At the PBE level, NaBiS2 [R-3m] shows a unit cell volume (hexagonal axes, 12 atoms) of 294.6 Å³.